First-principles data

Task: estimate the HSE06+D3 result for V₂TiS₇ (P-1, No. 2).
Answer: cell volume V 690.8 Å³ and number of atoms in the cell 40